| compound | space group | case | functional | remark | result | experimental value |
|---|---|---|---|---|---|---|
| Rb3ClF2 | Immm | - | r²SCAN+rVV10 | - | electron effective mass along the a axis 0.46 m0; effective mass of electrons along the crystallographic b axis 0.47 m0; me* along c 0.56 m0 | - |
| LiAlGe (110) [F-43m] on MoSe2 (0001) [P63/mmc] | - | - | r²SCAN+rVV10 | - | work of separation (WoS) 0.345 J/m2; minimum distance across the interface d_min 2.73 Å; interface dipole (ID) -0.447 eV | - |
| tetragonal nickel(II) metavanadate (NiV2O6) | P42/mnm, no. 136 | - | r²SCAN+U | - | convex hull distance ΔE_hull 95 meV atom⁻¹; ρ 4.83 g/cm³ | - |
| Ni2Pd4Zn | C2/m | - | r²SCAN+SOC | - | Ni orbital moment for magnetization along the b axis 0.067 μ_B | - |
| Ca3MnCl8 | R-3m | - | r²SCAN+U+rVV10 | - | CBM effective mass 1.00 m0 | - |
| rhombohedral K3Ce3US8 | R-3m, no. 166 | - | r²SCAN+rVV10 | - | V/N 29.5 Å³/atom | - |
| tetragonal ScHf4Rh5 | P4/mmm, no. 123 | (101) surface plane, film thickness 9.5 Å | HSE06 | - | calculated band gap 0.00 eV | - |
| tetragonal BaIr2B2 | I4/mmm, no. 139 | - | r2SCAN | - | ρ (I ∥ a) at 300 K 24 uOhm cm; ρc(300 K) 44 uOhm cm | - |
| hexagonal YFe4B | P6/mmm, no. 191 | - | r2SCAN | - | intraband plasma frequency 3.23 eV; Fermi velocity vF (rms) 3.71 ×10⁵ m/s; interconnect figure of merit ρλ 20.1 ×10⁻¹⁶ Ω m²; ħω_p,min 2.61 eV; plasma frequency along the direction where it is highest 4.20 eV; ρλ product along the best axis 14.6 ×10⁻¹⁶ Ω m² | - |
| monoclinic Fe2Ir5Ni2 | C2/m, no. 12 | (110) surface plane, film thickness 10.6 Å | HISS | not the ground state | calculated band gap 0.00 eV | - |
| tetragonal LaAg8Al4 | I4/mmm, no. 139 | - | r2SCAN | - | spectral reflectance R(λ) at 450 nm 56 %; spectral reflectance R(λ) at 550 nm 61 %; spectral reflectance R(λ) at 633 nm 65 %; spectral reflectance R(λ) at 650 nm 66 % | - |
| Sr2CrO3Br | P4/nmm | - | HSE06 | - | size of the largest magnetic moment inside any chromium atomic sphere 2.31 μ_B | - |
| hexagonal BaMgPH | P63mc, no. 186 | -3% biaxial strain parallel to (0001) | HSE06 | - | lowest q = 0 optical phonon frequency ν_opt (minus sign if imaginary) 68.42 cm-1 | - |
| monoclinic Sr3AsN | P21/m, no. 11 | - | r²SCAN+rVV10 | - | formation energy from the elements -1.01 eV per atom | - |
| monoclinic Tl3PmTb2S6 | C2/m, no. 12 | - | r²SCAN+rVV10 | - | CBM effective mass 0.91 m0 | - |
| cubic Ni7Zn6Ge2 | Fd-3m, no. 227 | - | r2SCAN | - | average vibrational frequency of the nickel atoms 174 cm-1; average vibrational frequency of the zinc atoms 176 cm-1; average vibrational frequency of the germanium atoms 159 cm-1 | - |
| monoclinic AgTiVO5 | C2/c, no. 15 | - | r²SCAN+SOC | - | VB spin splitting 0.00 meV; k-linear spin-splitting coefficient of the valence band 0.00 eV Å; conduction-band spin splitting 0.00 meV; spin-splitting coefficient αCB 0.00 eV Å | - |
| orthorhombic BaCu2(PO4)2·H2O | P212121, no. 19 | - | r2SCAN | - | formation energy from the elements -1.98 eV per atom | - |
| K3NaO(NO2)2 | Immm | - | r²SCAN+SOC | - | VB spin splitting 0.00 meV; k-linear spin-splitting coefficient of the valence band 0.00 eV Å; conduction-band spin splitting 0.00 meV; spin-splitting coefficient αCB 0.00 eV Å | - |
| tetragonal LaFeSi | P4/nmm, no. 129 | -1.5% biaxial strain parallel to (100) | SevenNet-0 (machine-learned potential) | - | V/N 19.7 Å³/atom | - |
| orthorhombic RbBa2OsO5 | Immm, no. 71 | - | r2SCAN | - | ΔE to next VB (same spin) 0.00 eV | - |
| monoclinic aluminium orthophosphate (AlPO4) | P21, no. 4 | - | PBEsol | - | lowest q = 0 optical phonon frequency ν_opt (minus sign if imaginary) 28.23 cm-1 | - |
| amorphous Ge40Zn37B23 oxide | - | - | r²SCAN with HSE06's shift | a learned potential made the glass | refractive index at a wavelength of 633 nm 1.770 | - |
| Si (111) [Fd-3m]/CaF2 (111) [Fm-3m] junction, lattice match 3 | - | - | r²SCAN+rVV10 with HSE06 band edges | - | valence band offset of Si with respect to CaF2 5.84 eV; conduction band offset of Si with respect to CaF2 -2.53 eV | the interface of Si with CaF2: conduction band offset 2.3 eV (CaF2's edge is the higher, film, (111) face, XPS) |
| monoclinic HoBiI6 | C2, no. 5 | - | r²SCAN+rVV10 | 4f levels left out | E_exf 11.3 meV Å⁻²; exfoliation energy 69 meV atom⁻¹; exfoliation energy E_exf referenced to a more stable stacking sequence 11.6 meV Å⁻²; monolayer ionization potential 6.78 eV | - |
| tetragonal HoCuSb2 | P4/nmm, no. 129 | - | r2SCAN | - | phonon energy at which the cumulative resistivity at 77 K reaches 50% of its total 11 meV | - |
| monoclinic Sr3Mg2Bi4 | C2/m, no. 12 | - | r²SCAN+rVV10 | - | absorptive part ε2 of the interband dielectric function averaged from 800 to 2500 nm 2.3 | - |
| tetragonal Fe2CoPtN | P4/mmm, no. 123 | - | r2SCAN | - | ħω_p (intraband, unscreened) 3.52 eV; smallest eigenvalue of the unscreened plasma frequency tensor 3.36 eV; lowest volume plasmon energy Ep 19.75 eV; percentage of solar radiation absorbed by an opaque slab 45 %; daylight transmittance of a 10 nm film 23 %; width of the photon-energy range with hyperbolic dispersion 0.00 eV | - |
| trigonal Ba3Fe2NbO9 | P-3m1, no. 164 | absolute temperature 300 K | r²SCAN+U | - | phonon frequency below which 50% of the heat is carried 75 cm-1; phonon frequency below which 90% of the heat is carried 271 cm-1 | - |
| tetragonal Cs2HgF4 | I4/mmm, no. 139 | negative charge carriers (e⁻) | r²SCAN+SOC | - | Seebeck coefficient α for a doping density of 1e+18/cm³ at 300 K -435 uV/K; Seebeck coefficient α for a doping density of 1e+19/cm³ at 300 K -242 uV/K; Seebeck coefficient α for a doping density of 1e+20/cm³ at 300 K -86 uV/K; Seebeck coefficient α for a doping density of 1e+21/cm³ at 300 K -23 uV/K | - |
| rhombohedral magnesium dibromide (MgBr2) | R-3m, no. 166 | - | PBEsol+D3(BJ) | without LO-TO splitting | highest Γ-point phonon frequency 311 cm-1 | - |
| CuAu-I ordered InGaAs2 | - | silicon on the indium site paired with a missing arsenic atom, ordered alloy | HSE06 | the host may rearrange around Si_In–v_As(0) | binding energy of the complex (positive = bound) for n-type limit, EF = Ec -0.33 eV; binding energy of the complex (positive = bound) for neutral defects -0.33 eV | - |